Compound & Space group & Theory & 4p-projected electron count per Ga site in the occupied bands & Occupied Ga 4p band center relative to the valence band maximum [eV] & 2p-projected electron count per O site in the occupied bands & Occupied O 2p band center relative to the valence band maximum [eV] \\
\hline
Ba2YGaO5 & P21/c & r2SCAN meta-GGA & 0.9 & -2.58 & 5.1 & -1.25 \\